First-principles data

CuCNSe (R3m, rhombohedral) was studied in r²SCAN, where its unit cell volume (hexagonal axes, 12 atoms) equals 234.5 Å³ and its volume per atom equals 19.54 Å³.

Within r²SCAN, praseodymium titanium nitride (PrTiN$_2$) (Pmmn, orthorhombic) is found to have a volume of the unit cell (8 atoms) of 109.5 Å³.